{"formula": "TaB", "sg": "Cmcm", "xc": "RPBE", "volume of the conventional unit cell [Å³]": 92.22, "number of formula units Z": 4, "volume per atom [Å³]": 11.53}
{"formula": "zinc-blende GaP", "sg": "F-43m", "xc": "DFT-r2SCAN", "volume of the unit cell [Å³]": 162.0, "number of formula units Z": 4}
{"formula": "α-Mg2C3", "xc": "MS-PBEl", "unit cell volume (Z = 2) [Å³]": 128.1, "volume per atom [Å³]": 12.81}
{"formula": "rhombohedral AgAsO3", "sg": "R-3", "xc": "r²SCANh", "volume of the conventional unit cell (hexagonal axes) [Å³]": 354.3, "number of atoms in the cell": 30, "volume per atom [Å³]": 11.81}
{"formula": "clinopyroxene MgGeO3", "sg": "C2/c", "xc": "DFT-PBEsol", "unit cell volume [Å³]": 436.1, "number of formula units Z": 8, "volume per atom [Å³]": 10.90}
{"formula": "orthorhombic Pt3Ir3Nb2", "sg": "Fmmm", "xc": "r²SCAN-L", "volume of the conventional unit cell [Å³]": 496.2, "number of formula units Z": 4}
{"formula": "orthorhombic Li2SiB12C", "sg": "Ima2", "xc": "DFT-r2SCAN", "unit cell volume [Å³]": 507.5, "number of formula units Z": 4}
{"formula": "AlDyO3 perovskite", "xc": "r²SCAN+rVV10", "unit cell volume (20 atoms) [Å³]": 201.4}